{"compound": "BCaPt₃", "space_group": "P4mm, tetragonal", "method": "DFT-r2SCAN", "volume per atom [Å³ per atom]": 16}
{"compound": "GaGdPd₂", "space_group": "Pnma, orthorhombic", "method": "DFT-r2SCAN", "remark": "metallic, and in good metals electrons carry most of the heat", "bulk-to-shear modulus ratio": 3.35, "longitudinal speed of sound [km/s]": 4.04, "transverse sound velocity [km/s]": 1.86, "Debye-averaged speed of sound [km/s]": 2.10, "T_D [K]": 237, "amorphous limit of the lattice thermal conductivity [W m⁻¹ K⁻¹]": 0.62}
{"compound": "Al₂MoO₆", "space_group": "Pbcn, orthorhombic", "method": "DFT-r2SCAN", "total magnetic moment per atom [μB/atom]": 0.0}
{"compound": "C13H11N3OS", "space_group": "P-1", "method": "r²SCAN+rVV10", "volume per atom [Å³ per atom]": 10}
{"compound": "O₆PdTeTi", "space_group": "P3̄1c, trigonal", "method": "DFT-r2SCAN", "distance between the nearest tellurium and oxygen atoms [Å]": 1.93, "distance between the nearest titanium and oxygen atoms [Å]": 1.97, "distance between the nearest palladium and oxygen atoms [Å]": 2.26}
{"compound": "Al₂Au₂CaSr", "space_group": "P3̄m1, trigonal", "method": "DFT-r2SCAN", "ε_2^inter(0.5 eV)": 32, "ε_2^inter(0.75 eV)": 21, "ε_2^inter(1 eV)": 33, "ε_2^inter(1.25 eV)": 29, "ε_2^inter(1.5 eV)": 25, "ε_2^inter(2 eV)": 11}
{"compound": "Ga₃Ge₅Zn₂", "space_group": "P2/c, monoclinic", "method": "DFT-r2SCAN", "mass density [g/cm³]": 5.90, "signed distance to the hull of all other phases (positive above) [meV/atom]": 53, "crystal binding energy relative to isolated atoms [eV per atom]": 3.03, "total density of states (TDOS) at E_F [per eV per atom]": 0.18}
{"compound": "Cl₈MnPbSn₂", "space_group": "P1̄, triclinic", "method": "DFT-HSE06", "computed energy gap [eV]": 3.8}
{"compound": "Mo₅Ta₃", "space_group": "P4mm, tetragonal", "method": "PET-MAD-S 1.6 (machine-learned potential)", "elastic stiffness c44 [GPa]": 85.00, "Hill-averaged Poisson ratio": 0.279, "polycrystalline longitudinal elastic wave velocity v_l [km/s]": 4.815, "transverse sound velocity v_t of the polycrystalline aggregate [km/s]": 2.665, "elastic-constant Debye temperature T_D [K]": 346.7}
{"compound": "NiO₄Se", "space_group": "Cmcm, orthorhombic", "method": "r²SCAN+rVV10", "shear elastic modulus [GPa]": 52, "Young modulus [GPa]": 131}
{"compound": "amorphous Hf95La5 oxide", "method": "r²SCAN+rVV10", "remark": "a learned potential made the glass", "ρ [g/cm³]": 9.205, "Young modulus [GPa]": 140.301, "mean coordination of the cations": 6.419, "bond length averaged over all bonds [Å]": 2.123, "formation energy per atom [eV per atom]": -3.725}
{"compound": "O₁₂P₃V₂", "space_group": "P1̄, triclinic", "method": "r²SCAN+U", "elastic tensor component C24 [GPa]": 7.7, "elastic tensor component C25 [GPa]": 8.5, "elastic tensor component C26 [GPa]": -4.9, "elastic tensor component C34 [GPa]": -1.3, "elastic tensor component C35 [GPa]": 6.9, "elastic tensor component C36 [GPa]": -3.5}
{"compound": "Ca₄Zn", "space_group": "P4̄2₁c, tetragonal", "method": "DFT-r2SCAN", "σ_abs/V for a small spherical nanoparticle in water at λ = 400–700 nm [μm²/μm³]": 66, "σ_abs/V for a small spherical nanoparticle in water at λ = 700–1350 nm [μm²/μm³]": 4.7}
{"compound": "Al₂ClIS₂", "space_group": "Cm, monoclinic", "method": "r²SCAN+rVV10 shifted to the HSE06 gap", "n(589 nm) at 53° from the a axis": 1.96, "index of refraction for b-polarized light (589 nm)": 2.03, "principal index of refraction at λ = 589 nm with vibration direction 28° from c": 2.10}
{"compound": "(101̄)-oriented INaO₆Pb₂ surface", "space_group": "P2₁/c, monoclinic", "system": "O-terminated, with O and O beneath", "method": "DFT-r2SCAN", "tensile surface stress τ averaged over in-plane directions [N/m]": -0.1}
{"compound": "CoLaOP", "space_group": "P4/nmm, tetragonal", "method": "DFT-r2SCAN", "formation energy per atom [eV per atom]": -2.1}